{"compound": "HfZrTiS6", "space_group": "P312, #149", "system": "cell parameters taken from HfZrTiSe6", "method": "HSE06+D3(BJ)", "calculated electronic band gap [eV]": 1.56}
{"compound": "vertical MoS2/Mo0.25W0.75Se2 heterostructure of monolayers", "method": "r2SCAN+rVV10 with HSE06 band edges", "conduction band discontinuity ΔE_c (positive if higher in the top layer) [eV]": -0.537}
{"compound": "L21 Co2TiGe", "method": "DFT (r2SCAN)", "ε″ (interband, 0.5 eV)": 8.6, "ε″ (interband, 0.75 eV)": 7.1, "ε″ (interband, 1 eV)": 7.1, "ε″ (interband, 1.25 eV)": 10, "ε″ (interband, 1.5 eV)": 9.8}
{"compound": "La2Pt3Ge4Si", "space_group": "P-4m2, #115", "method": "DFT (r2SCAN)", "D(E_F) with spin-orbit interaction [per eV per atom]": 0.33}
{"compound": "CoPtSi4", "space_group": "R-3m, #166", "method": "DFT (r2SCAN)", "distance between the nearest cobalt and silicon atoms [Å]": 2.26, "distance between the nearest platinum and silicon atoms [Å]": 2.45}
{"compound": "RbZnBP2O8", "space_group": "P-1", "method": "DFT (r2SCAN)", "elastic constant C44 [GPa]": 15.8, "elastic constant C55 [GPa]": 20.3, "elastic constant C66 [GPa]": 29.7, "elastic constant C14 [GPa]": -0.8, "elastic constant C15 [GPa]": -3.1, "elastic constant C16 [GPa]": 5.8}
{"compound": "FeAl2B2", "space_group": "P4/mbm, #127", "method": "DFT (r2SCAN)", "remark": "metallic, and in good metals electrons carry most of the heat", "bulk-to-shear modulus ratio": 1.45, "longitudinal elastic wave velocity (v_l) [km/s]": 9.07, "shear wave velocity [km/s]": 5.43, "mean sound velocity v_m [km/s]": 6.01, "θ_Debye [K]": 844, "lower limit of lattice thermal conductivity [W/(m·K)]": 2.5}
{"compound": "TiSnPtSe6", "space_group": "P3m1, #156", "method": "rev-vdW-DF2", "DOS within ~0.2 eV of E_F [states/eV per atom]": 0.234}